Simulation summary

[r²SCAN+rVV10] amorphous Ga0.4Sn0.36Zn0.24Ox (remark: a learned potential made the glass; this method failed its lab check; its conductivities tend to be low): vibrational thermal conductivity at 100 K in the Allen–Feldman model = 0.454 W m-1 K-1, vibrational thermal conductivity at 150 K in the Allen–Feldman model = 0.606 W m-1 K-1, vibrational thermal conductivity at 200 K in the Allen–Feldman model = 0.709 W m-1 K-1, vibrational thermal conductivity at 250 K in the Allen–Feldman model = 0.781 W m-1 K-1, vibrational thermal conductivity at 400 K in the Allen–Feldman model = 0.894 W m-1 K-1, vibrational thermal conductivity at 500 K in the Allen–Feldman model = 0.928 W m-1 K-1
[r²SCAN+rVV10] amorphous silicon aluminum oxynitride (Si0.78Al0.22O0.582N0.872) (remark: a learned potential made the glass; this method failed its lab check; its conductivities tend to be low): vibrational thermal conductivity at 600 K in the Allen–Feldman model = 1.59 W m-1 K-1
[r²SCAN+rVV10] amorphous Sn0.56In0.24Si0.12W0.08Ox (remark: a learned potential made the glass; this method failed its lab check; its conductivities tend to be low): vibrational thermal conductivity at 600 K in the Allen–Feldman model = 0.763 W m-1 K-1
[r²SCAN+rVV10] amorphous S0.5Sb0.35Se0.08Ge0.07 (remark: a learned potential made the glass; this method failed its lab check; its conductivities tend to be low): vibrational thermal conductivity at 600 K in the Allen–Feldman model = 0.180 W m-1 K-1
[r²SCAN+rVV10] amorphous S0.59Ge0.21As0.2 (remark: a learned potential made the glass; this method failed its lab check; its conductivities tend to be low): vibrational thermal conductivity at 600 K in the Allen–Feldman model = 0.208 W m-1 K-1
[r²SCAN+rVV10] amorphous Ge13Te52S35 (remark: a learned potential made the glass; this method failed its lab check; its conductivities tend to be low): vibrational thermal conductivity at 600 K in the Allen–Feldman model = 0.134 W m-1 K-1
[r²SCAN+rVV10] amorphous Zr0.66Si0.15Al0.1Ti0.09Ox (remark: a learned potential made the glass; this method failed its lab check; its conductivities tend to be low): vibrational thermal conductivity at 100 K in the Allen–Feldman model = 0.463 W m-1 K-1, vibrational thermal conductivity at 150 K in the Allen–Feldman model = 0.656 W m-1 K-1, vibrational thermal conductivity at 200 K in the Allen–Feldman model = 0.796 W m-1 K-1, vibrational thermal conductivity at 250 K in the Allen–Feldman model = 0.894 W m-1 K-1, vibrational thermal conductivity at 400 K in the Allen–Feldman model = 1.05 W m-1 K-1, vibrational thermal conductivity at 500 K in the Allen–Feldman model = 1.10 W m-1 K-1
[r²SCAN+rVV10] amorphous silicon zirconium barium oxynitride (Si0.66Zr0.22Ba0.12O0.481N0.933) (remark: a learned potential made the glass; this method failed its lab check; its conductivities tend to be low): vibrational thermal conductivity at 600 K in the Allen–Feldman model = 0.954 W m-1 K-1
[r²SCAN+rVV10] amorphous silicon oxynitride (SiO0.461N1.026) (remark: a learned potential made the glass; this method failed its lab check; its conductivities tend to be low): vibrational thermal conductivity at 600 K in the Allen–Feldman model = 1.56 W m-1 K-1
[r²SCAN+rVV10] amorphous Te0.46Ge0.27Ga0.14Si0.13 (remark: a learned potential made the glass; this method failed its lab check; its conductivities tend to be low): vibrational thermal conductivity at 600 K in the Allen–Feldman model = 0.158 W m-1 K-1
[r²SCAN+rVV10] amorphous Ta0.73Si0.27Ox (remark: a learned potential made the glass; this method failed its lab check; its conductivities tend to be low): vibrational thermal conductivity at 100 K in the Allen–Feldman model = 0.323 W m-1 K-1, vibrational thermal conductivity at 150 K in the Allen–Feldman model = 0.422 W m-1 K-1, vibrational thermal conductivity at 200 K in the Allen–Feldman model = 0.492 W m-1 K-1, vibrational thermal conductivity at 250 K in the Allen–Feldman model = 0.546 W m-1 K-1, vibrational thermal conductivity at 400 K in the Allen–Feldman model = 0.645 W m-1 K-1, vibrational thermal conductivity at 500 K in the Allen–Feldman model = 0.681 W m-1 K-1
[r²SCAN+rVV10] amorphous Hf30Zr25Ti23Al22 oxide (remark: a learned potential made the glass; this method failed its lab check; its conductivities tend to be low): vibrational thermal conductivity at 100 K in the Allen–Feldman model = 0.418 W m-1 K-1, vibrational thermal conductivity at 150 K in the Allen–Feldman model = 0.612 W m-1 K-1, vibrational thermal conductivity at 200 K in the Allen–Feldman model = 0.762 W m-1 K-1, vibrational thermal conductivity at 250 K in the Allen–Feldman model = 0.873 W m-1 K-1, vibrational thermal conductivity at 400 K in the Allen–Feldman model = 1.06 W m-1 K-1, vibrational thermal conductivity at 500 K in the Allen–Feldman model = 1.12 W m-1 K-1
[r²SCAN+rVV10] amorphous Hf0.49Al0.4Zn0.11Ox (remark: a learned potential made the glass; this method failed its lab check; its conductivities tend to be low): vibrational thermal conductivity at 600 K in the Allen–Feldman model = 1.04 W m-1 K-1
[r²SCAN+rVV10] amorphous Sb0.57Se0.38Ga0.05 (remark: a learned potential made the glass; this method failed its lab check; its conductivities tend to be low): vibrational thermal conductivity at 600 K in the Allen–Feldman model = 0.159 W m-1 K-1
[r²SCAN+rVV10] amorphous indium zinc oxide (Zn/(In+Zn) = 0.49) (remark: a learned potential made the glass; this method failed its lab check; its conductivities tend to be low): vibrational thermal conductivity at 100 K in the Allen–Feldman model = 0.451 W m-1 K-1, vibrational thermal conductivity at 150 K in the Allen–Feldman model = 0.578 W m-1 K-1, vibrational thermal conductivity at 200 K in the Allen–Feldman model = 0.664 W m-1 K-1, vibrational thermal conductivity at 250 K in the Allen–Feldman model = 0.722 W m-1 K-1, vibrational thermal conductivity at 400 K in the Allen–Feldman model = 0.808 W m-1 K-1, vibrational thermal conductivity at 500 K in the Allen–Feldman model = 0.832 W m-1 K-1
[r²SCAN+rVV10] amorphous zinc tin indium oxide (Sn/(Zn+Sn+In) = 0.37, In/(Zn+Sn+In) = 0.21) (remark: a learned potential made the glass; this method failed its lab check; its conductivities tend to be low): vibrational thermal conductivity at 100 K in the Allen–Feldman model = 0.454 W m-1 K-1, vibrational thermal conductivity at 150 K in the Allen–Feldman model = 0.595 W m-1 K-1, vibrational thermal conductivity at 200 K in the Allen–Feldman model = 0.691 W m-1 K-1, vibrational thermal conductivity at 250 K in the Allen–Feldman model = 0.756 W m-1 K-1, vibrational thermal conductivity at 400 K in the Allen–Feldman model = 0.855 W m-1 K-1, vibrational thermal conductivity at 500 K in the Allen–Feldman model = 0.884 W m-1 K-1
[r²SCAN+rVV10] amorphous C63B20N17 at 2.877 g/cm³ (remark: a learned potential made the glass; this method failed its lab check; its conductivities tend to be low): vibrational thermal conductivity at 100 K in the Allen–Feldman model = 0.449 W m-1 K-1, vibrational thermal conductivity at 150 K in the Allen–Feldman model = 0.860 W m-1 K-1, vibrational thermal conductivity at 200 K in the Allen–Feldman model = 1.28 W m-1 K-1, vibrational thermal conductivity at 250 K in the Allen–Feldman model = 1.66 W m-1 K-1, vibrational thermal conductivity at 400 K in the Allen–Feldman model = 2.48 W m-1 K-1, vibrational thermal conductivity at 500 K in the Allen–Feldman model = 2.80 W m-1 K-1
[r²SCAN+rVV10] amorphous yttrium silicon aluminum oxynitride (Y0.37Si0.33Al0.3O1.317N0.232) (remark: a learned potential made the glass; this method failed its lab check; its conductivities tend to be low): vibrational thermal conductivity at 100 K in the Allen–Feldman model = 0.443 W m-1 K-1, vibrational thermal conductivity at 150 K in the Allen–Feldman model = 0.619 W m-1 K-1, vibrational thermal conductivity at 200 K in the Allen–Feldman model = 0.744 W m-1 K-1, vibrational thermal conductivity at 250 K in the Allen–Feldman model = 0.834 W m-1 K-1, vibrational thermal conductivity at 400 K in the Allen–Feldman model = 0.983 W m-1 K-1, vibrational thermal conductivity at 500 K in the Allen–Feldman model = 1.03 W m-1 K-1
[r²SCAN+rVV10] amorphous Al47Hf36W17 oxide (remark: a learned potential made the glass; this method failed its lab check; its conductivities tend to be low): vibrational thermal conductivity at 600 K in the Allen–Feldman model = 0.932 W m-1 K-1
[r²SCAN+rVV10] amorphous Ge26As19Sn5Te50 (remark: a learned potential made the glass; this method failed its lab check; its conductivities tend to be low): vibrational thermal conductivity at 100 K in the Allen–Feldman model = 0.128 W m-1 K-1, vibrational thermal conductivity at 150 K in the Allen–Feldman model = 0.133 W m-1 K-1, vibrational thermal conductivity at 200 K in the Allen–Feldman model = 0.135 W m-1 K-1, vibrational thermal conductivity at 250 K in the Allen–Feldman model = 0.136 W m-1 K-1, vibrational thermal conductivity at 400 K in the Allen–Feldman model = 0.138 W m-1 K-1, vibrational thermal conductivity at 500 K in the Allen–Feldman model = 0.138 W m-1 K-1
[r²SCAN+rVV10] amorphous C80B15Si5 at 2.995 g/cm³ (remark: a learned potential made the glass; this method failed its lab check; its conductivities tend to be low): vibrational thermal conductivity at 100 K in the Allen–Feldman model = 0.425 W m-1 K-1, vibrational thermal conductivity at 150 K in the Allen–Feldman model = 0.813 W m-1 K-1, vibrational thermal conductivity at 200 K in the Allen–Feldman model = 1.21 W m-1 K-1, vibrational thermal conductivity at 250 K in the Allen–Feldman model = 1.56 W m-1 K-1, vibrational thermal conductivity at 400 K in the Allen–Feldman model = 2.31 W m-1 K-1, vibrational thermal conductivity at 500 K in the Allen–Feldman model = 2.60 W m-1 K-1
[r²SCAN+rVV10] amorphous silicon-boron-carbon-nitrogen (8 at.% Si, 9 at.% B, 78 at.% C and 5 at.% N, density 3.133 g/cm³) (remark: a learned potential made the glass; the glass is under strong stress; this method failed its lab check; its conductivities tend to be low): vibrational thermal conductivity at 600 K in the Allen–Feldman model = 2.75 W m-1 K-1
[r²SCAN+rVV10] amorphous Se0.65Ge0.22In0.13 (remark: a learned potential made the glass; this method failed its lab check; its conductivities tend to be low): vibrational thermal conductivity at 600 K in the Allen–Feldman model = 0.166 W m-1 K-1
[r²SCAN+rVV10] amorphous Lu0.48Zr0.45Ta0.07Ox (remark: a learned potential made the glass; this method failed its lab check; its conductivities tend to be low): vibrational thermal conductivity at 100 K in the Allen–Feldman model = 0.390 W m-1 K-1, vibrational thermal conductivity at 150 K in the Allen–Feldman model = 0.538 W m-1 K-1, vibrational thermal conductivity at 200 K in the Allen–Feldman model = 0.648 W m-1 K-1, vibrational thermal conductivity at 250 K in the Allen–Feldman model = 0.726 W m-1 K-1, vibrational thermal conductivity at 400 K in the Allen–Feldman model = 0.847 W m-1 K-1, vibrational thermal conductivity at 500 K in the Allen–Feldman model = 0.883 W m-1 K-1
[r²SCAN+rVV10] amorphous Zr0.72Ta0.28Ox (remark: a learned potential made the glass; this method failed its lab check; its conductivities tend to be low): vibrational thermal conductivity at 600 K in the Allen–Feldman model = 1.10 W m-1 K-1
[r²SCAN+rVV10] amorphous BCNH (atomic ratio B:C:N:H = 20:12:18:50, density 2.376 g/cm³) (remark: a learned potential made the glass; the glass is under strong stress; this method failed its lab check; its conductivities tend to be low): vibrational thermal conductivity at 600 K in the Allen–Feldman model = 2.19 W m-1 K-1
[r²SCAN+rVV10] amorphous Al0.45Sr0.33Hf0.22Ox (remark: a learned potential made the glass; this method failed its lab check; its conductivities tend to be low): vibrational thermal conductivity at 100 K in the Allen–Feldman model = 0.366 W m-1 K-1, vibrational thermal conductivity at 150 K in the Allen–Feldman model = 0.496 W m-1 K-1, vibrational thermal conductivity at 200 K in the Allen–Feldman model = 0.589 W m-1 K-1, vibrational thermal conductivity at 250 K in the Allen–Feldman model = 0.655 W m-1 K-1, vibrational thermal conductivity at 400 K in the Allen–Feldman model = 0.765 W m-1 K-1, vibrational thermal conductivity at 500 K in the Allen–Feldman model = 0.801 W m-1 K-1
[r²SCAN+rVV10] amorphous indium zinc oxide (Zn/(In+Zn) = 0.44) (remark: a learned potential made the glass; this method failed its lab check; its conductivities tend to be low): vibrational thermal conductivity at 100 K in the Allen–Feldman model = 0.458 W m-1 K-1, vibrational thermal conductivity at 150 K in the Allen–Feldman model = 0.590 W m-1 K-1, vibrational thermal conductivity at 200 K in the Allen–Feldman model = 0.680 W m-1 K-1, vibrational thermal conductivity at 250 K in the Allen–Feldman model = 0.741 W m-1 K-1, vibrational thermal conductivity at 400 K in the Allen–Feldman model = 0.831 W m-1 K-1, vibrational thermal conductivity at 500 K in the Allen–Feldman model = 0.857 W m-1 K-1
[r²SCAN+rVV10] amorphous Zr0.6W0.4Ox (remark: a learned potential made the glass; this method failed its lab check; its conductivities tend to be low): vibrational thermal conductivity at 600 K in the Allen–Feldman model = 0.857 W m-1 K-1
[r²SCAN+rVV10] amorphous Ge26Te50Se24 (remark: a learned potential made the glass; this method failed its lab check; its conductivities tend to be low): vibrational thermal conductivity at 600 K in the Allen–Feldman model = 0.126 W m-1 K-1
[r²SCAN+rVV10] amorphous SiNH (atomic ratio Si:N:H = 83:7:10, density 2.344 g/cm³) (remark: a learned potential made the glass; this method failed its lab check; its conductivities tend to be low): vibrational thermal conductivity at 600 K in the Allen–Feldman model = 0.751 W m-1 K-1
[r²SCAN+rVV10] amorphous As0.5Te0.33Ga0.17 (remark: a learned potential made the glass; this method failed its lab check; its conductivities tend to be low): vibrational thermal conductivity at 600 K in the Allen–Feldman model = 0.153 W m-1 K-1